When Sb5Te4 (space group C2/m, no. 12) is calculated with PBEsol, the net moment is 0.00 μB per formula unit.
When PtCs2Se16 (space group P-4b2, no. 117) is calculated with r2SCAN+rVV10, the total magnetic moment per formula unit is 0.00 μB.
We ran r2SCAN on double perovskite OsYSr2O6 and found that its net magnetic moment per formula unit is 0.00 μB.
When Y2PtSe5 (space group Pbam) is calculated with r2SCAN+rVV10, the net moment is 0.00 μB/formula unit.
We ran vdW-DF3-opt2 on MoN2H2 (space group R3m, no. 160) and found that its magnetic moment is 0.00 μB/formula unit.
We ran HSE06 on CsAgBr2 (space group P4/nmm) and found that its total magnetic moment is 0.00 μB per formula unit.
We ran r2SCAN on YNaSe2 (space group R-3m, no. 166) and found that its total magnetic moment is 0.00 μB per formula unit.
When LaRbO2 (space group P6_3/mmc, no. 194) is calculated with PBE, the net magnetic moment is 0.00 μB/formula unit.
When Co3FeB4 (space group Pm, no. 6) is calculated with PBEsol, the total spin moment is 0.9 μB per formula unit.
When HfRb2Sb2 (space group Ibam, no. 72) is calculated with PBE, the total spin moment per formula unit is 0.00 μB.
We ran r2SCAN on PdMgLa2 (space group Fm-3m, no. 225) and found that its magnetic moment per formula unit is 0.00 μB.
When Hg3PbNa2Cl12 (space group P2/m, no. 10) is calculated with HSE06+D3, the total spin moment per formula unit is 0.00 μB.